DSH run on Al3Ga5Se7S [P3m1, No. 156] finished: theoretical lowest direct bandgap = 2.276 eV
r2SCAN with HSE06 band edges run on SnIn2O5 [Cmcm, No. 63], In antisite on the Sn site finished: PL band width W(300 K) for electron capture by the 0 state = 0.60 eV
r2SCAN+U run on Y3VO6 [R-3] finished: electron DOS mass m_de = 12 m0, 300 K effective density of conduction-band states N_C = 1e+21 per cm³, separation between the lowest conduction band and the next one of the same spin = 0.04 eV, E_CBM(opposite spin) − E_CBM = 1.09 eV, hole eff. mass = 14 m0, hole DOS effective mass = 13 m0
r2SCAN run on NiHfY [P4/nmm, No. 129] finished: volume-normalised absorption cross-section of a small spherical particle in water over 400–700 nm = 14 μm²/μm³, volume-normalised absorption cross-section of a small spherical particle in water over 700–1350 nm = 5.4 μm²/μm³
r2SCAN run on Ir2Ga [P2/m] finished: (ρλ)_max (worst transport axis) = 14.8 ×10⁻¹⁶ Ω m²
HSE06 run on Ce(CO3)2 [I-42d] finished: theoretical band-gap energy = 2.54 eV
r2SCAN+rVV10 run on amorphous Al50Hf29Sc21 oxide (remark: a learned potential made the glass; this method failed its lab check; its conductivities tend to be low) finished: Allen–Feldman thermal conductivity κ_AF at T = 600 K = 1.25 W m-1 K-1
r2SCAN run on In6Al2O [Fm-3m] finished: mass density = 6.187 g/cc, mean nearest-neighbour distance = 2.557 angstrom, unit-cell edge length a = 9.340 angstrom, d_avg (In site to first-shell neighbours) = 2.344 angstrom
r2SCAN run on Hf5PtZn4 [P4/mmm] finished: ω_p = 2.94 eV, RMS Fermi velocity = 3.33 ×10⁵ m/s, product of resistivity and mean free path = 20.4 ×10⁻¹⁶ Ω m², minimum plasma frequency = 2.14 eV, maximum plasma frequency = 3.26 eV, figure of merit ρλ along the optimal transport axis = 16.9 ×10⁻¹⁶ Ω m²
r2SCAN+rVV10 with HSE06 band edges run on BaGeSiS4 [P21/m, No. 11], Si vacancy finished: PL band width W(300 K) for electron capture by the -1 state = 0.50 eV
HLE17 run on Al2Fe6N [P4/mmm, No. 123] finished: theoretical band-gap energy = 0.00 eV
HISS run on ZrMoZn6 [P4/mmm] finished: density of states within about 0.2 eV of the Fermi energy = 0.438 states/eV per atom
r2SCAN run on SnTiSe [P4/nmm, No. 129] finished: volume-normalised absorption cross-section of a small spherical particle in water over 400–700 nm = 8.0 μm²/μm³, volume-normalised absorption cross-section of a small spherical particle in water over 700–1350 nm = 3.6 μm²/μm³
r2SCAN+U run on FeMgLa2O6 [C2/m, No. 12] finished: minimum iron–oxygen bond distance d_min = 1.86 angstrom, minimum magnesium–oxygen bond distance d_min = 2.02 angstrom, minimum lanthanum–oxygen bond distance d_min = 2.34 angstrom
r2SCAN run on Ba2Bi2O2Te3 [C2/m] finished: unit-cell edge length a = 14.70 angstrom, lattice parameter b = 4.406 angstrom, cell parameter along the c axis = 10.09 angstrom, mass density = 6.634 g/cc, mean nearest-neighbour distance = 2.569 angstrom, β (conventional cell) = 122.0 deg
r2SCAN run on Li4O6 [Cc, No. 9] (remark: has imaginary modes) finished: maximum imaginary frequency in the phonon spectrum (given as negative) = -54 cm-1